Calculated properties

| Compound | Space group | Method | Result |
|---|---|---|---|
| LiCa2NTe | C2/m | HSE06 | volume of the conventional unit cell (10 atoms) 203.4 Å³ |
| Na2InGaSe4 | I-4 | AM05 | volume of the conventional unit cell 460.7 Å³; number of atoms in the cell 16 |
| Ta4NbAu | Amm2 | r2SCAN | volume of the conventional unit cell (12 atoms) 212.6 Å³ |
| CsAg | Cmcm | HSE06+D3 | volume of the conventional unit cell 331.6 Å³; number of formula units Z 4 |